Computed values

[r2SCAN with spin–orbit coupling] rhombohedral CoPt4 (#166): magnetic anisotropy constant = 5.12 MJ/m³, magnetic anisotropy energy = 2.3 meV per magnetic atom
[r2SCAN+U+rVV10] monoclinic ZnMoF6 (#12): mean electron effective mass = 42.00 m_e
[r2SCAN+U] MnNbO3 (P-1), at 600 K: median free path (heat carriers) = 17 nm, median speed (heat carriers) = 3.3 km/s, median lifetime (heat carriers) = 4.1 ps
[HSE06] tetragonal RhPdPtCu (#99): calculated band gap = 0.00 eV
[optB86b-vdW] TiS3 (P21/m): barrier to sliding = 2.00 meV/Å², barrier to sliding, at the harder gap if there are two = 2.00 meV/Å²
[r2SCAN+rVV10] Ga28Ge6Se45Te21 glass (remark: a learned potential made the glass): density = 4.910 g/cm³, Young's modulus = 28.309 GPa, mean coordination = 2.993, mean bond length = 2.509 Å, formation energy = -0.388 eV/atom
[r2SCAN+rVV10 with HSE06 band edges] Fd-3m MgAl2O4(110) on Fd-3m CoAl2O4(110): valence offset (film less substrate) = -1.80 eV, conduction offset (film less substrate) = 0.386 eV
[HSE06 with r2SCAN's spin-orbit shift] MoxW1−xTe2 (x = 0.5)/HfSeS van der Waals heterostructure: calculated lower sheet's gap = 1.411 eV, calculated upper sheet's gap = 1.286 eV
[HSE06] Cd3ZnSe3Te (Cm), -0.75% uniaxial strain along [100]: lowest optical phonon at the zone centre (negative if imaginary) = 32.78 cm⁻¹
[r2SCAN] NbO2 (P21/c): vibrational free energy (50 K) = 69 meV/atom, vibrational free energy (100 K) = 68 meV/atom, vibrational free energy (200 K) = 61 meV/atom, vibrational free energy (298 K) = 48 meV/atom, vibrational free energy (600 K) = -30 meV/atom, vibrational free energy (1000 K) = -188 meV/atom
[DD-r2SCANH with spin-orbit coupling] trigonal Mg2CdO3 (#164): calculated band gap = 4.91 eV
[r2SCAN] monoclinic PrSc3(BO3)4, T = 600 K: lattice thermal conductivity = 2.0 W/(m K), isotopically pure lattice thermal conductivity = 2.1 W/(m K), lattice thermal conductivity in 100 nm grains = 2.0 W/(m K), lattice thermal diffusivity = 0.64 mm²/s, isochoric heat capacity = 3.18 MJ/(m³ K), heat capacity weighted anharmonic linewidth percent of frequency = 4.3
[r2SCAN+rVV10] rhombohedral NaLi2AsI6 (#146): nearest neighbours (As–I) = 2.84 Å, nearest neighbours (Li–I) = 2.92 Å, nearest neighbours (Na–I) = 3.10 Å
[r2SCAN] SiO2 (P21/c): formation energy = -3.01 eV/atom; vs experimental value: SiO2 (cristobalite): formation enthalpy = -909.5 kJ/mol (298 K)
[r2SCAN with spin–orbit coupling] TlPbI3 (Cmcm), holes: highest power factor over relaxation time (300 K) = 8.7 ×10¹⁰ W/(m K² s), highest power factor over relaxation time (600 K) = 16 ×10¹⁰ W/(m K² s), highest power factor over relaxation time (900 K) = 20 ×10¹⁰ W/(m K² s)
[r2SCAN with HSE06 band edges] AgCu2PSe4 (I-42m), Zn on Cu's site, in the growth that favours it most (remark: further charges may be stable): formation energy with Fermi level at valence band top (charge +1) = 0.21 eV, formation energy with Fermi level at valence band top (charge 0) = 1.45 eV, formation energy with Fermi level at valence band top (charge -1) = 3.15 eV
[r2SCAN+rVV10] orthorhombic RbDy2CuSe4 (#63): mean phonon frequency (Rb) = 91 cm-1, mean phonon frequency (Dy) = 100 cm-1, mean phonon frequency (Cu) = 119 cm-1, mean phonon frequency (Se) = 143 cm-1
[r2SCAN-L] tetragonal Ca2Cu3ZnGa4 (#115): density of states within about 0.4 eV of the Fermi level = 0.403 states/eV per atom
[SevenNet-0+D3(BJ) (machine-learned potential)] rhombohedral CaHfO3 (#161): lowest optical phonon at the zone centre (negative if imaginary) = 149.0 cm⁻¹
[HSE06 with spin–orbit coupling] monoclinic Sn5TeS4 (#12), electrons in the conduction band: Seebeck coefficient at 900 K (doping 1e+19 per cm³) = -26 μV/K, Seebeck coefficient at 900 K (doping 1e+20 per cm³) = -152 μV/K
[r2SCAN] trigonal RbK2YV2O8 (#164): volume = 16.6 Å³/atom
[r2SCAN] Lu2GeO5 (Pnma), at 300 K: frequency below which heat is carried (50%) = 48 cm-1, frequency below which heat is carried (90%) = 123 cm-1
[HSE06] Pd3Ga (Pm-3m): density of states within about 0.2 eV of the Fermi level = 0.628 states/eV per atom, mean Fermi velocity = 4.393 10⁵ m/s
[r2SCAN+rVV10] P4/nmm SrHCl(001) on Cmc21 SrBi2Ta2O9(100): work of separation = 0.54 J/m², shortest distance across = 2.84 Å, interface dipole = -0.45 eV